Calculated properties

At the DFT-HSE06 level, Cs4V2O3S4 [#62] shows a computed min. direct gap of 2.85 eV and a computed electronic band gap Eg with SOC included of 2.80 eV.

At the DFT-HSE06 level, zinc silicate [#122] shows a computed min. direct gap of 4.85 eV. In the lab, Zn2SiO4 (willemite, R-3) shows a band gap of 5.4 eV.

At the DFT-HSE06 level, CsNaUS3 [Cmcm] shows a computed min. direct gap of 2.75 eV.

According to DFT-HSE06, PdRuO4 [#65] has a computed min. direct gap of 1.08 eV.

At the r2SCAN+rVV10 level, Hg3Se2Br2 [C2/m] shows a computed min. direct gap of 1.85 eV. As measured, it has a band gap of 2.22 eV (direct).

According to DFT-HSE06, CaLa2ZrO6 [R3] has a computed min. direct gap of 6.13 eV and a computed electronic band gap Eg with SOC included of 5.96 eV.

At the DFT-HSE06 level, C18H20Cu2I2N2O4S2 [#2] shows a computed min. direct gap of 1.25 eV, a computed electronic band gap Eg with SOC included of 1.15 eV and a computed minimum direct band gap with spin-orbit coupling of 1.15 eV.

At the DFT-HSE06 level, C9H6N2OS2 [#2] shows a computed min. direct gap of 2.63 eV and a computed electronic band gap Eg with SOC included of 2.55 eV.

At the GW (G0W0@r2SCAN) level, lead zirconate [#148] shows a computed min. direct gap of 5.08 eV, a quasiparticle residue at the top of the valence band of 0.78, a Z(CBM) of 0.82, a computed electronic band gap Eg with SOC included of 4.19 eV and a computed minimum direct band gap with spin-orbit coupling of 4.62 eV.

According to DFT-HSE06, lithium metaarsenite [#14] has a computed min. direct gap of 5.12 eV and a computed electronic band gap Eg with SOC included of 4.99 eV.

At the G0W0@r2SCAN level, Cs2HgSn3Se8 [#19] (on the r2SCAN+rVV10 structure) shows a computed min. direct gap of 2.26 eV. Experimentally, it has a band gap of 1.96 eV (orthorhombic).

At the DFT-r2SCAN level, monoclinic Bi2Te2O5(TeO3)2 shows a computed min. direct gap of 3.41 eV and a computed electronic band gap Eg with SOC included of 3.05 eV.

At the DFT-HSE06 level, TiRhZnAl [#216] shows a computed min. direct gap of 1.41 eV, a computed electronic band gap Eg with SOC included of 0.22 eV and a computed minimum direct band gap with spin-orbit coupling of 1.37 eV.

At the r2SCANh level, monoclinic lithium stannate shows a computed min. direct gap of 5.23 eV, a calculated density of 5.08 g cm⁻³ and an E_hull (compound itself excluded from the hull) of 6 meV/atom. In the lab, it shows a density of 4.98 g/cm³ (β, single crystal, X-ray density, X-ray diffraction).

At the DFT-HSE06 level, NaLi3Sr2S4 [P3m1] shows a computed min. direct gap of 4.54 eV.

At the DFT-r2SCAN level, K3PrSb2O6 [#164] (remark: 4f levels left out) shows a computed min. direct gap of 3.70 eV, a computed electronic band gap Eg with SOC included of 3.31 eV and a computed minimum direct band gap with spin-orbit coupling of 3.62 eV.

According to DFT-r2SCAN, Hg3ZrS2F6 [P-3m1] has a computed min. direct gap of 4.27 eV and a computed electronic band gap Eg with SOC included of 4.01 eV.

According to DFT-HSE06, C15H14N4O6 [#2] has a computed min. direct gap of 2.24 eV and a computed electronic band gap Eg with SOC included of 2.19 eV.

According to DFT-HSE06, Rb4TlF5 [#79] has a computed min. direct gap of 5.91 eV, a computed electronic band gap Eg with SOC included of 5.45 eV and a computed minimum direct band gap with spin-orbit coupling of 5.49 eV.

At the DFT-HSE06 level, MnFeSi2O6 [C2/c] shows a computed min. direct gap of 3.80 eV.

According to DFT-r2SCAN, AgCuP2O6 [#15] has a computed min. direct gap of 1.96 eV.

At the DFT-HSE06 level, Rh2O3 [Pbcn] shows a computed min. direct gap of 2.54 eV and a computed electronic band gap Eg with SOC included of 2.55 eV. Measurements on Rh2O3 (I, R-3c) find a band gap of 1.4 eV. Measurements on Rh2O3 (III, Pbca) find a band gap of 1.2 eV.

At the DFT-HSE06 level, CuMo2SbO8 [#15] shows a computed min. direct gap of 1.59 eV, a computed electronic band gap Eg with SOC included of 1.51 eV and a computed minimum direct band gap with spin-orbit coupling of 1.55 eV.

According to DFT-HSE06, Ba2Cu2O5 [#33] has a computed min. direct gap of 2.70 eV and a computed electronic band gap Eg with SOC included of 2.54 eV.

At the DFT-HSE06 level, CsLaCdSe3 [#63] shows a computed min. direct gap of 3.04 eV.

According to DFT-r2SCAN, ZnFe2GeN4 [I-42m] has a computed min. direct gap of 1.85 eV.

According to DFT-HSE06, Mg2GeS4 [Fd-3m] has a computed min. direct gap of 1.27 eV.

According to r2SCAN+rVV10, Bi3Te2Cl10 [P-1] has a computed min. direct gap of 1.39 eV and a computed electronic band gap Eg with SOC included of 1.39 eV.

At the PBE0 level, inverse spinel magnesium ferrite [#74] shows a computed min. direct gap of 3.90 eV.

At the GW (G0W0@r2SCAN) level, ullmannite-type BiIrSe shows a computed min. direct gap of 1.47 eV, a quasiparticle residue at the top of the valence band of 0.77, a Z(CBM) of 0.76 and a computed minimum direct band gap with spin-orbit coupling of 1.31 eV.

According to r2SCAN+rVV10, Ag2BeSnS4 [#82] has a computed min. direct gap of 1.40 eV.

According to DFT-HSE06, Sc2Ti2O7 [C2/m] has a computed min. direct gap of 5.57 eV and a computed electronic band gap Eg with SOC included of 5.44 eV.